First-principles data

At the r2SCAN meta-GGA level, Am2 Nb1 O6 Yb1 [P2_1/c] shows a cohesive energy per atom of 6.22 eV/atom and a crystallographic density Dx of 10.21 g/cm^3. According to r2SCAN meta-GGA, Te4 Ti3 [C2/m] has a cohesive energy per atom of 4.17 eV/atom and an E_form (SOC) of -0.853 eV/atom. At the r2SCAN meta-GGA level, Zr2FePdBi2 [I-42d] shows a cohesive energy per atom of 4.53 eV/atom, a crystallographic density Dx of 9.96 g/cm^3 and an E_form (SOC) of -0.366 eV/atom. At the r2SCAN meta-GGA level, Nb3 S6 Ta1 [P6_322] shows a cohesive energy per atom of 5.78 eV/atom, a crystallographic density Dx of 5.90 g/cm^3 and an E_form (SOC) of -1.278 eV/atom. According to AFQMC, AgNCO [R3m] has a cohesive energy per atom of 4.688 eV/atom. According to AFQMC, zinc-blende GaP [F-43m] has a cohesive energy per atom of 3.761 eV/atom. Experimentally, it has a cohesive energy of 168.8 kcal/mol (sphalerite, heat of atomization from formation and evaporation heats). At the r2SCAN meta-GGA level, Ag1 Ga2 La5 [I4/mcm] shows a cohesive energy per atom of 3.93 eV/atom and a crystallographic density Dx of 6.42 g/cm^3.